DFT (LDA) predicts that rhombohedral Li2TaVO6 (R3) has a volume of the conventional unit cell (hexagonal axes, Z = 3) of 287.1 Å³ and a volume per atom of 9.570 Å³.

r2SCAN+rVV10 predicts that CaFe2O4-type BaLa2O4 has a volume of the conventional unit cell (28 atoms) of 493.4 Å³.

MACE-MPA-0 (machine-learned potential) gives orthorhombic SrMg2Cd6 (Immm) a volume of the conventional unit cell of 452.9 Å³ and a number of atoms in the cell of 18.

MACE-MPA-0 (machine-learned potential) gives trigonal HfCo2ZnGe2 (P-3m1) a volume of the conventional unit cell (6 atoms) of 86.28 Å³.

DFT (r2SCAN) gives orthorhombic K2PtAs2 (Cmcm) a volume of the conventional unit cell of 562.6 Å³ and a number of atoms in the cell of 20.

DFT (r2SCAN) gives orthorhombic FeCo6Ga5 (Cmmm) a volume of the conventional unit cell (Z = 2) of 279.4 Å³.

MACE-MPA-0 (machine-learned potential) predicts that cubic GaBAs2 (F-43m) has a volume of the conventional unit cell (Z = 16) of 1201 Å³.

DFT-PBEsol predicts that zinc-blende BeSe (F-43m) has a volume of the conventional unit cell (8 atoms) of 135.4 Å³.

Hartree-Fock predicts that orthorhombic InGa3Al2P6 (C222) has a volume of the conventional unit cell of 531.3 Å³ and a number of formula units Z of 2.

DFT-PBEsol predicts that trigonal Sn2GeSi (P3m1) has a volume of the conventional unit cell of 112.4 Å³ and a number of atoms in the cell of 4.

MACE-MPA-0 (machine-learned potential) predicts that tetragonal ZrTiCu2 (P4/mmm) has a volume of the conventional unit cell of 64.44 Å³, a number of atoms in the cell of 4 and a volume per atom of 16.11 Å³.

DFT-PBEsol gives YInS2 (R-3m) a volume of the conventional unit cell (hexagonal axes) of 294.1 Å³ and a number of atoms in the cell of 12.

optB86b-vdW predicts that half-Heusler MnPtSb has a volume of the conventional unit cell of 237.0 Å³, a number of formula units Z of 4 and a volume per atom of 19.75 Å³.

PBE+U predicts that perovskite GdMnO3 has a volume of the conventional unit cell of 241.2 Å³ and a number of atoms in the cell of 20.

rVV10 gives trigonal GeSc4STe6 (P-3m1) a volume of the conventional unit cell of 343.2 Å³, a number of formula units Z of 1 and a volume per atom of 28.60 Å³.

DFT-PBE predicts that delta-TiCu (P4/mmm) has a volume of the conventional unit cell (Z = 1) of 28.71 Å³.

DFT-PBE gives SnSiO4 (F-43m) a volume of the conventional unit cell (24 atoms) of 549.0 Å³.

DFT (r2SCAN) predicts that orthorhombic Ca2MnAlSe5 (Cmc21) has a volume of the conventional unit cell of 860.8 Å³, a number of atoms in the cell of 36 and a volume per atom of 23.91 Å³.

r2SCAN+D4 predicts that trigonal Ag3SO4 (P-3) has a volume of the conventional unit cell (Z = 2) of 223.2 Å³.

SOGGA predicts that trigonal Pt2AgS3 (P-3m1) has a volume of the conventional unit cell (Z = 2) of 211.6 Å³.

rev-vdW-DF2 predicts that hexagonal HfGe2 (P6222) has a volume of the conventional unit cell (9 atoms) of 163.9 Å³.

DFT (r2SCAN) predicts that rhombohedral Nb2PdC (R-3m) has a volume of the conventional unit cell (hexagonal axes) of 172.4 Å³ and a number of formula units Z of 3.

DFT (r2SCAN) predicts that MgGa4Al3 (Pmma) has a volume of the conventional unit cell of 273.4 Å³, a number of atoms in the cell of 16 and a volume per atom of 17.09 Å³.

DFT (r2SCAN) predicts that Cu6TaNbS8 (P-4m2) has a volume of the conventional unit cell (16 atoms) of 330.7 Å³.

r2SCAN+D3(BJ) gives rhombohedral TaVMo2O11 (R3m) a volume of the conventional unit cell (hexagonal axes) of 654.6 Å³ and a number of formula units Z of 3.

PET-OMat-S (machine-learned potential) gives tetragonal HfTiC2 (P4/mmm) a volume of the conventional unit cell of 45.85 Å³, a number of formula units Z of 1 and a volume per atom of 11.46 Å³.

DFT-PBEsol gives body-centered cubic Ru a volume of the conventional unit cell of 27.48 Å³, a number of atoms in the cell of 2 and a volume per atom of 13.74 Å³.

MACE-MPA-0 (machine-learned potential) predicts that NiRu (P4/mmm) has a volume of the conventional unit cell of 24.92 Å³, a number of atoms in the cell of 2 and a volume per atom of 12.46 Å³.

PET-OMat-S (machine-learned potential) gives hexagonal SrMgGe4 (P6/mmm) a volume of the conventional unit cell of 132.5 Å³ and a number of atoms in the cell of 6.

optB88-vdW predicts that cubic Cu3Si (Pm-3m) has a volume of the conventional unit cell of 48.74 Å³ and a number of atoms in the cell of 4.

optB86b-vdW gives La4O4Se3 (Amm2) a volume of the conventional unit cell (22 atoms) of 458.0 Å³.

r2SCAN+rVV10 predicts that tetragonal Rb2Cu2TiS4 (P42/mcm) has a volume of the conventional unit cell of 405.4 Å³ and a number of formula units Z of 2.